Computed values

Free holes in beta-CoO2H was studied in r2SCAN+U with spin–orbit coupling, where its S at carrier concentration 1e+18 cm⁻³ and T = 600 K equals 814 μV/K, its S at carrier concentration 1e+19 cm⁻³ and T = 600 K equals 616 μV/K, its S at carrier concentration 1e+20 cm⁻³ and T = 600 K equals 418 μV/K and its S at carrier concentration 1e+21 cm⁻³ and T = 600 K equals 221 μV/K.
Within r2SCAN meta-GGA, Y2HfCo (Pnma, no. 62) is found to have a real part ε1 of the complex permittivity for 633 nm light of -0.17 and an imaginary permittivity ε″ at 633 nm of 20.
LiGdP2S6 (P-1) was studied in r2SCAN meta-GGA, where its opposite-spin valence band edge below the VBM equals 0.04 eV and its spin splitting between the conduction band edges equals 0.17 eV.
Interstitial H in AgIn(SO4)2 (C2/m) was studied in DD-RSH-CAM, where its (1+/1−) thermodynamic transition level above the valence band edge equals 5.20 eV and its (1+/1−) thermodynamic transition level below the conduction band edge equals 1.88 eV.
The point defect N(O) in Mg2CdO3 (P-3m1, no. 164) (2d position, fractional coordinates 1/3, 2/3, 0.81) was studied in r2SCAN with HSE06 band edges, where its no. of unpaired electrons for defect charge +1 equals 2, its no. of unpaired electrons for defect charge 0 equals 1 and its no. of unpaired electrons for defect charge -1 equals 0.00.
Within r2SCAN with HSE06's shift, melt-quenched amorphous GeSbTe (atomic ratio Ge:Sb:Te = 13:6:81) (remark: a learned potential made the glass) is found to have a real part of the refractive index at 1550 nm of 4.761.
Hf2AlC (R-3m) was studied in r2SCAN meta-GGA, where its worst-axis ρ0λ equals 61.1 ×10⁻¹⁶ Ω m².
beta-Ga2Se3 (Cc, no. 9) was studied in DFT (PBEsol), where its E_form equals -0.55 eV per atom. When Ga2Se3 (phase not stated) is measured, the formation enthalpy is -406 kJ/mol, or -0.841 eV/atom (298 K, emf cell).
Within r2SCAN meta-GGA, Fe4GaAl3 (Pmmm, no. 47) is found to have an average Bader volume of Fe of 14.8 Å³, an average Bader volume of Ga of 15.9 Å³ and an average Bader volume of Al of 9.0 Å³.
Within r2SCAN with HSE06 band edges, Ni3Si on top of Si(111) (remark: this method failed its lab check) is found to have a φBn of 0.60 eV and a φBp of 0.52 eV.
Within HSE06 hybrid DFT, Cs3Ti2Cl9 (P63/mmc) is found to have a magnitude of the largest Ti magnetic moment within atomic spheres of 0.79 μ_B.
FeIn2SnO6 (P1, no. 1) was studied in r2SCAN+U shifted to the HSE06 gap, where its calculated excess of the optical onset over the energy gap equals 2.09 eV, its photon energy hν at the 10 per micron onset of direct absorption equals 3.85 eV, its coefficient of direct absorption for 589 nm light equals 0.35 per μm and its ideal solar conversion efficiency of a 0.5 micron thick PV cell without phonon-assisted absorption equals 5.9 %.
Within DFT-LDA, As4Se2S3 (C2/c) (-3.6% uniaxial strain along [100]) is found to have an onset energy of strong light absorption (abs. coeff. 10/μm) of 1.540 eV, a 589 nm reflectivity of 39.95 %, an index of refraction n for 589 nm light of 3.860, an index of refraction n for 193 nm light of 1.712 and an extinction coefficient κ (λ = 193 nm) of 1.829.
Sr(111) deposited on La2O3(0001) was studied in r2SCAN+rVV10, where its equilibrium interfacial distance d0 equals 2.39 angstrom.
Within HSE06 hybrid DFT, the CaAg2(CO3)2 (0001) surface (R-3, no. 148) (Ag-terminated, with CO3 beneath, from the bulk band edges) is found to have an E_vac − E_VBM of 6.71 eV.
Free holes in Ag2CdSnSe3S (Cm, no. 8) was studied in r2SCAN with spin–orbit coupling (remark: The undoped crystal's own electrons and holes change the coefficient by 10 μV/K or more up to 10¹⁹ per cm³ at 600 K and up to 10²⁰ at 900 K, and the second set's often at heavier doping and lower temperature too. Those values, of which some even have their sign reversed, hang on the gap, and on giving electrons and holes the same relaxation time. r2SCAN usually makes a gap too narrow. HSE06 gives these bands a gap of 0.81 eV), where its S at carrier concentration 1e+18 cm⁻³ and T = 300 K equals 472 μV/K, its S at carrier concentration 1e+19 cm⁻³ and T = 300 K equals 287 μV/K, its S at carrier concentration 1e+20 cm⁻³ and T = 300 K equals 144 μV/K and its S at carrier concentration 1e+21 cm⁻³ and T = 300 K equals 73 μV/K.